With rVV10, we obtain for Hf2SSeTe2 (space group P3m1) an elastic stiffness c33 of 41.54 GPa, an elastic stiffness c44 of 11.03 GPa and a Poisson's ratio (Hill) of 0.241.

With revPBE+D3, we obtain for europium hexaboride (space group Pm-3m) an elastic stiffness c33 of 458 GPa, an elastic stiffness c44 of 66.7 GPa and an elastic stiffness c66 of 66.7 GPa. Measurements on EuB6 (Pm-3m) find a C44 of 60 GPa (single crystal, 200 K, ultrasonic).

Calculations on Th3P4-type La3S4 with DFT (PBE) yield an elastic stiffness c33 of 108 GPa, an elastic stiffness c44 of 28.2 GPa and an elastic stiffness c66 of 28.2 GPa.

Calculations on S2Se2TiW (space group P-3m1) with rVV10 yield an elastic stiffness c33 of 55.28 GPa, an elastic stiffness c44 of 8.30 GPa and a Poisson's ratio (Hill) of 0.282.

With r2SCAN meta-GGA, we obtain for LaPd6Sb (space group P4/mmm) an elastic stiffness c33 of 181.0 GPa, an elastic stiffness c44 of 56.42 GPa, a Poisson's ratio (Hill) of 0.356, a longitudinal wave speed c_L in a polycrystal of 4.253 km s⁻¹, an isotropic aggregate V_S of 2.013 km s⁻¹ and a Debye characteristic temperature from elastic data of 260.0 K.

With r2SCAN meta-GGA, we obtain for cubic rubidium tetrahydroborate (space group F-43m) an elastic stiffness c33 of 34.2 GPa, an elastic stiffness c44 of 5.8 GPa and an elastic stiffness c66 of 5.8 GPa.

Calculations on C3Hf2Mo (space group P3m1) with HSE06 hybrid DFT yield an elastic stiffness c33 of 316.1 GPa, an elastic stiffness c44 of 38.90 GPa, a Poisson's ratio (Hill) of 0.374, a longitudinal wave speed c_L in a polycrystal of 5.306 km s⁻¹, an isotropic aggregate V_S of 2.378 km s⁻¹ and a Debye characteristic temperature from elastic data of 326.6 K.

With DFT (PBEsol), we obtain for Al3Ir3Si (space group R-3m) an elastic stiffness c33 of 348.1 GPa, an elastic stiffness c44 of 72.89 GPa, a Poisson's ratio (Hill) of 0.328, a longitudinal wave speed c_L in a polycrystal of 5.345 km s⁻¹, an isotropic aggregate V_S of 2.701 km s⁻¹ and a Debye characteristic temperature from elastic data of 368.8 K.